Calculated properties

Co4Pt3Ni (No. 71) was studied in r²SCAN-L, where its net moment per formula unit equals 9.24 μB.

Within DFT (r2SCAN), BeSi3As2 (No. 119) is found to have a total magnetic moment per formula unit of 0.00 μB.

Co2NiPt3 (No. 12) was studied in DFT (r2SCAN), where its net moment equals 6.08 μB/formula unit.

Within DFT (PBEsol), TiCrMnAl (No. 216) is found to have a total spin moment of 3.73 μB per formula unit.

Within r²SCAN+rVV10, Hf(CN2)2 (No. 60) is found to have a magnetic moment of 0.00 μB/formula unit.

Li2ZnO2 (No. 8) was studied in hybrid DFT (HSE06), where its net magnetic moment equals 0.00 μB per formula unit.

Within DFT (r2SCAN), KBaAlMoO6 (No. 216) is found to have a magnetic moment per formula unit of 0.00 μB.

Within DFT (PBEsol), Tl2MnGeTe4 (No. 121) is found to have a magnetic moment of 0.00 μB/formula unit.

La2MnIrN4 (I4/mmm) was studied in DFT (r2SCAN), where its total magnetic moment equals 0.00 μB per formula unit.

K4V2O7 (P-1) was studied in DFT (r2SCAN), where its magnetic moment equals 0.00 μB per formula unit.

Within DFT (r2SCAN), Pd2PtCu (Cmmm) is found to have a total magnetic moment per formula unit of 0.00 μB.

Within DFT (r2SCAN), Ti2Co3Al (No. 194) is found to have a magnetic moment of 1.6 μB per formula unit.

Zn2W3O8 (No. 186) was studied in DFT (r2SCAN), where its total magnetic moment equals 0.00 μB per formula unit.

SrTe2O6 (No. 46) was studied in DFT (r2SCAN), where its magnetic moment per formula unit equals 0.00 μB.

SbI3Br2Cl6 (No. 2) was studied in r²SCAN+rVV10, where its magnetic moment per formula unit equals 0.00 μB.

Within DFT (r2SCAN), Ca2B6O11 (P4bm) is found to have a magnetic moment of 0.00 μB per formula unit.

Within DFT (r2SCAN), Sr2InReO6 (P21/c) is found to have a total magnetic moment of 2.0 μB/formula unit.

CrMo2C2 (No. 166) was studied in DFT (PBEsol) (remark: another spin order may be lower), where its total magnetic moment equals 1.12 μB/formula unit.

Within hybrid DFT (HSE06), LaIn3O6 (No. 146) is found to have a magnetic moment per formula unit of 0.00 μB.

Ca2NiIr3Sn4 (No. 115) was studied in DFT (r2SCAN), where its total magnetic moment equals 0.48 μB/formula unit.

Within r²SCAN0, Sr4Ca11CuO16 (No. 139) (remark: the magnetic order is undecided) is found to have a magnetic moment of 1.00 μB/formula unit.

LiSrMn2F11 (No. 140) was studied in DFT (r2SCAN) (remark: another spin order may be lower), where its magnetic moment per formula unit equals 6.0 μB.

Within r²SCAN+U, CaCuP2O7 (No. 2) is found to have a magnetic moment of 0.00 μB per formula unit.

Within DFT (r2SCAN), Fe6CoAl (No. 123) is found to have a net magnetic moment of 17.47 μB/formula unit.